Task: estimate the DFT-r2SCAN result for CoPSe [Pca21, No. 29].
Answer: mean Bader charge (Co) 0.38 e, mean Bader charge (P) -0.02 e and mean Bader charge (Se) -0.35 e

Task: estimate the DFT-r2SCAN result for BaAu6In4 [P-6].
Answer: mean Bader charge (Ba) 1.35 e, mean Bader charge (Au) -0.65 e and mean Bader charge (In) 0.64 e

Task: estimate the r2SCAN+U result for IrCuBi2O8 [Cmmm, No. 65].
Answer: mean Bader charge (Bi) 2.45 e, mean Bader charge (Cu) 1.27 e, mean Bader charge (Ir) 2.07 e and mean Bader charge (O) -1.03 e

Q: What does r2SCAN+rVV10 give for C17H12FNO [P-1, No. 2]?
A: The mean Bader charge (C) is 0.12 e, the mean Bader charge (H) is 0.11 e, the mean Bader charge (O) is -1.25 e, the mean Bader charge (N) is -1.34 e and the mean Bader charge (F) is -0.70 e.

Q: What does DFT-r2SCAN give for BiPt2Te [P-6m2, No. 187]?
A: The mean Bader charge (Pt) is -0.55 e, the mean Bader charge (Bi) is 0.83 e and the mean Bader charge (Te) is 0.27 e.

Task: estimate the DFT-r2SCAN result for PdNiLaCa [Amm2, No. 38].
Answer: mean Bader charge (Ca) 1.31 e, mean Bader charge (La) 1.25 e, mean Bader charge (Ni) -1.13 e and mean Bader charge (Pd) -1.43 e

Q: What does DFT-r2SCAN give for In3Y5La [P63/mcm, No. 193]?
A: The mean Bader charge (La) is 0.63 e, the mean Bader charge (Y) is 1.26 e and the mean Bader charge (In) is -2.31 e.

Task: estimate the r2SCAN+rVV10 result for Ba2ScAlTe5 [Cmc21].
Answer: mean Bader charge (Ba) 1.41 e, mean Bader charge (Sc) 1.71 e, mean Bader charge (Al) 1.97 e and mean Bader charge (Te) -1.30 e

Q: What does r2SCAN+U+rVV10 give for Cr2PbRb3Br9 [Cm, No. 8]?
A: The mean Bader charge (Rb) is 0.88 e, the mean Bader charge (Pb) is 1.18 e, the mean Bader charge (Cr) is 1.29 e and the mean Bader charge (Br) is -0.71 e.

Q: What does r2SCAN+rVV10 give for Rb2BaUSe4 [P2/m]?
A: The mean Bader charge (Rb) is 0.79 e, the mean Bader charge (Ba) is 1.42 e, the mean Bader charge (U) is 2.01 e and the mean Bader charge (Se) is -1.25 e.

Task: estimate the DFT-r2SCAN result for Sc4MgRh2 [R-3m].
Answer: mean Bader charge (Sc) 1.38 e, mean Bader charge (Mg) 1.37 e and mean Bader charge (Rh) -3.44 e

Task: estimate the r2SCAN+rVV10 result for C18H32CdN6O8 [C2, No. 5].
Answer: mean Bader charge (N) -1.27 e, mean Bader charge (H) 0.14 e, mean Bader charge (Cd) 1.32 e, mean Bader charge (C) 0.65 e and mean Bader charge (O) -1.26 e